DFT results

With PBE0, we obtain for GaV3O8 [Cm, no. 8] a magnetic moment per formula unit of 0.00 μB.